Within PBEsol, LiTaSe3 (space group R3c) is found to have a volume of the conventional unit cell (hexagonal axes, 30 atoms) of 640.0 Å³.
Within N12, Sc3InGa2N6 (space group Pmmm) is found to have a volume of the conventional unit cell (Z = 1) of 128.9 Å³ and a volume per atom of 10.74 Å³.
Y2PdCu (space group Fm-3m) was studied in PBE, where its volume of the conventional unit cell (Z = 4) equals 343.8 Å³.
Within r2SCAN, Li2MgCdP2 (space group P-4m2) is found to have a volume of the conventional unit cell of 109.8 Å³ and a number of formula units Z of 1.
Within LDA, Sn3S5Se (space group P3m1) is found to have a volume of the conventional unit cell (9 atoms) of 197.5 Å³.
Within rVV10, C2N2 (space group Pbca) is found to have a volume of the conventional unit cell (Z = 4) of 256.4 Å³ and a volume per atom of 16.02 Å³.
Within PET-OMat-S (machine-learned potential), N-phase NaNbO3 is found to have a volume of the conventional unit cell (hexagonal axes) of 377.7 Å³, a number of atoms in the cell of 30 and a volume per atom of 12.59 Å³.
Within HSE06, HfTa (space group Fd-3m) is found to have a volume of the conventional unit cell of 320.8 Å³ and a number of atoms in the cell of 16.
Within MACE-MPA-0 (machine-learned potential), LuZnAsO (space group R-3m) is found to have a volume of the conventional unit cell (hexagonal axes) of 409.5 Å³ and a number of atoms in the cell of 24.
Ga2PAs (space group P3m1) was studied in MACE-MPA-0 (machine-learned potential), where its volume of the conventional unit cell equals 89.19 Å³ and its number of formula units Z equals 1.
SnGeSi4 (space group Cm) was studied in GFN1-xTB (tight binding), where its volume of the conventional unit cell equals 616.5 Å³ and its number of formula units Z equals 4.
AgCrO2 (space group Cmcm) was studied in MACE-MPA-0 (machine-learned potential), where its volume of the conventional unit cell equals 203.3 Å³ and its number of atoms in the cell equals 16.